Simulation summary

r2SCAN gives GaAgGeSiAs4 (space group I-4) (temperature: 300, grain: 50) a lattice thermal conductivity in its best direction at 300 K by the Boltzmann equation in r2SCAN of 9.97 W/(m K), a mean lattice thermal conductivity with one isotope of each element at 300 K by the Boltzmann equation in r2SCAN of 9.46 W/(m K), a share of the heat-carrying phonons' scattering that is by four-phonon collisions at 300 K by the Boltzmann equation in r2SCAN of 12.1 %, a free path beyond which half of the heat is carried at 300 K by the Boltzmann equation in r2SCAN of 241.0 nm, a lattice thermal conductivity along a at 300 K by the Boltzmann equation in r2SCAN of 9.97 W/(m K) and a lattice thermal conductivity along b at 300 K by the Boltzmann equation in r2SCAN of 9.97 W/(m K).
r2SCAN gives In2BaTe2S2 (space group Cccm) a lattice thermal conductivity in its best direction at 300 K by the Boltzmann equation in r2SCAN of 1.84 W/(m K).
r2SCAN gives ScTiSbO6 (space group P312) (temperature: 300) a lattice thermal conductivity in its best direction at 300 K by the Boltzmann equation in r2SCAN of 7.80 W/(m K), a mean lattice thermal conductivity with one isotope of each element at 300 K by the Boltzmann equation in r2SCAN of 7.44 W/(m K), a share of the heat-carrying phonons' scattering that is by four-phonon collisions at 300 K by the Boltzmann equation in r2SCAN of 3.9 %, a free path beyond which half of the heat is carried at 300 K by the Boltzmann equation in r2SCAN of 39.4 nm, a lattice thermal conductivity along a at 300 K by the Boltzmann equation in r2SCAN of 7.80 W/(m K) and a lattice thermal conductivity along b at 300 K by the Boltzmann equation in r2SCAN of 7.80 W/(m K).
r2SCAN gives ZnBe4Te5 (space group I-4m2) (temperature: 300) a lattice thermal conductivity in its best direction at 300 K by the Boltzmann equation in r2SCAN of 29.23 W/(m K), a mean lattice thermal conductivity with one isotope of each element at 300 K by the Boltzmann equation in r2SCAN of 29.14 W/(m K), a share of the heat-carrying phonons' scattering that is by four-phonon collisions at 300 K by the Boltzmann equation in r2SCAN of 8.7 %, a free path beyond which half of the heat is carried at 300 K by the Boltzmann equation in r2SCAN of 99.7 nm, a lattice thermal conductivity along a at 300 K by the Boltzmann equation in r2SCAN of 29.23 W/(m K) and a lattice thermal conductivity along b at 300 K by the Boltzmann equation in r2SCAN of 29.23 W/(m K).
r2SCAN gives HfCuRbS3 (space group Cmcm) (temperature: 300) a lattice thermal conductivity in its best direction at 300 K by the Boltzmann equation in r2SCAN of 4.22 W/(m K), a mean lattice thermal conductivity with one isotope of each element at 300 K by the Boltzmann equation in r2SCAN of 2.79 W/(m K), a share of the heat-carrying phonons' scattering that is by four-phonon collisions at 300 K by the Boltzmann equation in r2SCAN of 17.0 %, a free path beyond which half of the heat is carried at 300 K by the Boltzmann equation in r2SCAN of 14.4 nm, a lattice thermal conductivity along a at 300 K by the Boltzmann equation in r2SCAN of 4.22 W/(m K) and a lattice thermal conductivity along b at 300 K by the Boltzmann equation in r2SCAN of 0.86 W/(m K).
r2SCAN gives Zn5Se4S (space group R3m) a lattice thermal conductivity in its best direction at 300 K by the Boltzmann equation in r2SCAN of 15.73 W/(m K).